| crystal | symmetry | functional | result |
|---|---|---|---|
| La2LuS3 | P-3m1 | r²SCAN | Bader partial charge averaged over La sites 1.49 e; Bader partial charge averaged over Lu sites 1.81 e; Bader partial charge averaged over S sites -1.60 e |
| wurtzite NH4F | - | r2SCAN+rVV10 | Bader partial charge averaged over N sites -1.28 e; Bader partial charge averaged over H sites 0.52 e; Bader partial charge averaged over F sites -0.82 e |